Simulation summary

HfIn in P2/m by r2SCAN meta-GGA -> volume-normalised absorption cross-section of a small spherical particle in water over 400–700 nm 13 μm²/μm³, volume-normalised absorption cross-section of a small spherical particle in water over 700–1350 nm 5.6 μm²/μm³
Mo1 Se1 Te3 Ti1 in P3m1 by MS1 -> calculated band gap 0.00 eV
Ge3Se3S4 glass by r2SCAN meta-GGA (remark: a learned potential made the glass) -> low-frequency dielectric constant 6.594
Ga1 Mg6 Si1 in Amm2 by r2SCAN meta-GGA -> CIELAB lightness 88, redness (a*) -1, color parameter b* -4, colour coordinate C* (CIELAB) 4
Hf2 Nb1 Rh1 in P4/mmm by r2SCAN meta-GGA -> CIELAB lightness 81, redness (a*) -1, color parameter b* 5, colour coordinate C* (CIELAB) 5
zinc-blende BeSe in F-43m, +3% shear strain between [001] and [110] by DD-RSH-CAM -> calculated band gap 3.80 eV [experimental value: unstrained BeSe (adamantine, F-43m): band gap = 4.3 eV (300 K)]
Au3 Pt1 Sc4 in Pmmm by r2SCAN meta-GGA -> absorptive part of the interband relative permittivity at 0.5 eV 46, absorptive part of the interband relative permittivity at 0.75 eV 21, absorptive part of the interband relative permittivity at 1 eV 11, absorptive part of the interband relative permittivity at 1.25 eV 6.3, absorptive part of the interband relative permittivity at 1.5 eV 5.8, absorptive part of the interband relative permittivity at 2 eV 4.9
high-temperature monoclinic bismuth phosphate, iron substitutional on bismuth by r2SCAN with HSE06 band edges -> E_ZPL (hole capture, initial charge -1) 2.73 eV, relaxation energy for hole capture in charge state -1 1.11 eV, mean energy of the phonons coupled to hole capture by a centre of charge -1 70 meV, classical barrier ΔEb for non-radiative hole capture in the -1 charge state 0.59 eV, PL peak position for radiative hole capture by the -1 charge state 1.62 eV, PL band width W(300 K) for hole capture by the -1 state 0.70 eV
Ca2 N2 Zn1 in I4/mmm, self-trapped hole by r2SCAN meta-GGA (remark: no self-trapped carrier was found) -> energy gain of the trapped state over the delocalized state 0.00 eV
Cs1 Se5 Ti1 U1 in Pmma by r2SCAN+rVV10 -> magnetic moment 0.25 μB/atom
Al1 Cs1 F6 Mg1 in Imma by r2SCAN shifted to the HSE06 gap -> refractive index extrapolated to infinite wavelength 1.43, electronic dielectric constant 2.04, refractive index n (λ = 589 nm) 1.43, optical birefringence (λ → ∞) 0.003, birefringence at a wavelength of 589 nm 0.003, Abbe no. 110
Ga1 Nb2 in I4/mcm by r2SCAN meta-GGA -> average Bader charge of Nb 0.56 e, average Bader charge of Ga -1.12 e
Mg2 S1 Te1 in R3m, electrons by r2SCAN with spin–orbit coupling -> thermopower at 300 K for a doping level of 1e+18 cm⁻³ -323 μV/K, thermopower at 300 K for a doping level of 1e+19 cm⁻³ -144 μV/K, thermopower at 300 K for a doping level of 1e+20 cm⁻³ -39 μV/K
Ir1 Ni2 Zn1 in Cm by r2SCAN meta-GGA -> abs(m_spin) on Ir (SOC) 0.19 μB
Ag1 Au7 Zn2 in I4/mmm by r2SCAN meta-GGA -> silver 4d density of states at the Fermi energy per eV per silver atom 0.041, gold 5d density of states at the Fermi energy per eV per gold atom 0.063, zinc 3d density of states at the Fermi energy per eV per zinc atom 0.006
Ga1 P1 Si1 Sr2 in P21/m, carbon substitutional on phosphorus by DD-RSH-CAM -> (0/-) CTL above the VBM 0.29 eV, (0/-) CTL below the CBM 0.14 eV